Simulation summary

DFT-r2SCAN predicts that NaAu(IO3)4 (space group P1) has a unit-cell volume of 282.8 Å³, a number of formula units Z of 1 and a volume per atom of 15.71 Å³.

DFT-r2SCAN predicts that Ba3Sr2CaF6 (space group C2/m) has a volume of the unit cell (Z = 2) of 664.2 Å³ and a volume per atom of 27.68 Å³.

DFT-PBEsol gives monoclinic Ga2In2SeTe3 (space group Cm, no. 8) a unit cell volume (16 atoms) of 409.2 Å³.

DFT-HSE06 gives rhombohedral BeK2P2Rb2 (space group R-3m, no. 166) a volume of the conventional unit cell (hexagonal axes, 21 atoms) of 723.2 Å³.

DFT-r2SCAN predicts that pyrite-type tin dioxide (space group Pa-3, no. 205) has a volume of the unit cell of 132.7 Å³ and a number of atoms in the cell of 12.

DFT-PBEsol predicts that cubic AuClNa2 (space group Fm-3m, no. 225) has a unit cell volume (Z = 4) of 356.1 Å³.

DFT-PBEsol predicts that tetragonal Se4SnY5 (space group I4/m, no. 87) has a volume of the conventional unit cell (Z = 2) of 485.6 Å³.

LAK gives orthorhombic C4NbTiW2 (space group Pmm2, no. 25) a unit cell volume of 88.53 Å³ and a number of formula units Z of 1.

DFT-r2SCAN gives cubic HfRu2Zr (space group Fm-3m, no. 225) a cell volume V of 273.3 Å³, a number of formula units Z of 4 and a volume per atom of 17.08 Å³.

DFT-r2SCAN predicts that tetragonal Ba2NbO6Sc (space group P4/mmm, no. 123) has a volume of the unit cell of 140.7 Å³ and a number of atoms in the cell of 10.

DFT-PBEsol predicts that BaAs3 (space group P21/c) has a unit cell volume (16 atoms) of 442.5 Å³ and a volume per atom of 27.66 Å³.

revPBE gives K (space group Im-3m) a cell volume V of 134.7 Å³ and a number of atoms in the cell of 2.